Simulation summary

compound, symmetry, method, remark, total spin moment per formula unit [μB]
La2Ni6Zn11, R-3m, r²SCAN, -, 1.01
Ba5Co2O10, "I422, tetragonal", r²SCAN+U, the magnetic order is undecided, 10.00
BaAg2Se2, "I4_1/amd, tetragonal", r²SCAN+rVV10, -, 0.00
Zr5As2Te4, C2/m, r²SCAN+rVV10, -, 0.00